Q: What does r²SCAN give for tetragonal Ni2 Sc2 Sn1 (P4/mbm, no. 127)?
A: The width of the photon-energy range with hyperbolic dispersion is 0.00 eV and the mean interband ε″ (800–2500 nm) is 37.

Task: estimate the r²SCAN result for orthorhombic Au2 Ca8 Pt3 (Cmmm, no. 65).
Answer: width of the photon-energy range with hyperbolic dispersion 0.00 eV and mean interband ε″ (800–2500 nm) 36